Computed values

We ran r2SCAN+rVV10 on Li2C6(CO3) [P321] and found that its net magnetisation is 0.00 μB per formula unit.

We ran DFT-r2SCAN on MnSc2GaO6 [R3m] and found that its net magnetisation is 0.00 μB per formula unit.

When NaMnBr2Cl [Cmcm] is calculated with r2SCAN+U+rVV10, the net magnetisation is 0.00 μB per formula unit.

We ran DFT-r2SCAN on Na2HgSiO4 [I-42m] and found that its net magnetisation is 0.00 μB per formula unit.